First-principles data

1. Ra2AsI in R-3m: r²SCAN cell volume V (hexagonal axes, 12 atoms) 554.2 Å³